Computed values

Cs2H17 [Pmm2]
functional: DFT (r2SCAN)
unit-cell volume: 772.5 Å³
number of atoms in the cell: 38
volume per atom: 20.33 Å³

Sn₂SrBa₃Te₆ [P1]
functional: DFT (r2SCAN)
remark: doubtful: the cells may differ in a second way, such as a distortion that only some of them made, so their differences needn't come from the stated change
unit-cell volume (12 atoms): 486.6 Å³

OsLiO₂F₂ [Pnc2]
functional: DFT (r2SCAN)
unit-cell volume: 127.3 Å³
number of formula units Z: 2

GaAgSeTe [P4/mmm]
functional: DFT (PBE)
unit-cell volume: 93.19 Å³
number of atoms in the cell: 4

Ga₂Ge₃Bi₅ [Pm]
functional: r2SCAN+rVV10
unit-cell volume (80 atoms): 2302 Å³

GaInAg₂S₄ [I4̄]
functional: DFT (PBEsol)
unit-cell volume (16 atoms): 358.0 Å³
volume per atom: 22.38 Å³

Al₂InP₃ [Imm2]
functional: GFN1-xTB (tight binding)
unit-cell volume: 275.7 Å³
number of atoms in the cell: 12
volume per atom: 22.97 Å³

Pb4Se2STe [Cm]
functional: PET-MAD-S 1.6 (machine-learned potential)
unit-cell volume: 483.1 Å³
number of formula units Z: 2

Pb₆Hf₁₅C₁₀ [C2/m]
functional: DFT (r2SCAN)
unit-cell volume (Z = 2): 1038 Å³
volume per atom: 16.75 Å³

InSn₂Ni₃ [Cmcm]
functional: DFT (r2SCAN)
unit-cell volume (Z = 4): 410.9 Å³
volume per atom: 17.12 Å³

hexagonal lithium peroxide [P6₃/mmc]
functional: DFT (PBEsol)
unit-cell volume: 63.93 Å³
number of atoms in the cell: 8

fluorite calcium fluoride
functional: DFT (PBE)
unit-cell volume (12 atoms): 168.2 Å³

ScMg11Hg [C2/m]
functional: DFT (r2SCAN)
unit-cell volume: 586.0 Å³
number of formula units Z: 2

Ti₄BN₃ [Pm3̄m]
functional: DFT (PBEsol)
unit-cell volume: 77.25 Å³
number of atoms in the cell: 8

ReAcPO [P4/nmm]
functional: DFT (r2SCAN)
unit-cell volume: 150.6 Å³
number of formula units Z: 2

PbCa₃ [Pm3̄m]
functional: DFT (PBE)
unit-cell volume: 130.9 Å³
number of atoms in the cell: 4
volume per atom: 32.72 Å³

Zr₈C₃N₄ [C2/m]
functional: DFT (r2SCAN)
unit-cell volume: 400.2 Å³
number of formula units Z: 2

SnAl₂SrO₆ [I4̄2m]
functional: PET-MAD-S 1.6 (machine-learned potential)
unit-cell volume: 206.2 Å³
number of formula units Z: 2

AgAu [Pmmn]
functional: EAM (force field)
unit-cell volume (Z = 2): 67.30 Å³

Sr₆CaHfB₆O₁₈ [R3̄]
functional: DFT (r2SCAN)
unit-cell volume (hexagonal axes): 1220 Å³
number of formula units Z: 3

Sr2Sn [Fm-3m]
functional: DFT (PBEsol)
unit-cell volume: 497.2 Å³
number of formula units Z: 4
volume per atom: 41.43 Å³

CoGe2 [I4/mmm]
functional: RPBE
unit-cell volume: 88.69 Å³
number of atoms in the cell: 6
volume per atom: 14.78 Å³

KFe3O5 [C2/m]
functional: r2SCAN+U
unit-cell volume: 428.0 Å³
number of atoms in the cell: 36

Ga₆V₁₀N [P3̄1m]
functional: DFT (r2SCAN)
unit-cell volume (17 atoms): 224.4 Å³
volume per atom: 13.20 Å³

Al₂CuCo [Pmn2₁]
functional: PET-OMat-S (machine-learned potential)
unit-cell volume: 100.7 Å³
number of atoms in the cell: 8

TiZrCa₂O₆ [I4/m]
functional: DFT (PBE)
unit-cell volume: 248.3 Å³
number of formula units Z: 2
volume per atom: 12.42 Å³

ZnGa₂S₄ (zinc thiogallate) [C2/m]
functional: rVV10
unit-cell volume (14 atoms): 294.3 Å³
volume per atom: 21.02 Å³

SnAu₂MgS₄ [I4̄2m]
functional: PET-OMAD-S (machine-learned potential)
unit-cell volume (Z = 2): 368.0 Å³

Sn₃SiO₈ [Cmmm]
functional: DFT (PBEsol)
unit-cell volume: 263.5 Å³
number of formula units Z: 2
volume per atom: 10.98 Å³

V₆Ca₁₀O₂₅ [P6̄]
functional: r2SCAN+rVV10
unit-cell volume (41 atoms): 576.1 Å³

Ge4SSe2Te [P4mm]
functional: PET-MAD-S 1.6 (machine-learned potential)
unit-cell volume: 188.2 Å³
number of formula units Z: 1

AlCu₂Ni₂ [I4/mmm]
functional: EAM (force field)
unit-cell volume (Z = 2): 127.1 Å³